First-principles data

| Compound | Symmetry | Functional | Remark | Formation energy referenced to the Pm$\bar{3}$m phases of BaSnO$_3$ and BaZrO$_3$ [meV per atom] |
|---|---|---|---|---|
| Ba$_3$ZrSn$_2$O$_9$ | P$\bar{3}$m1 | DFT (LDA) | doubtful: it includes the strain energy of another functional's geometry | -22.80 |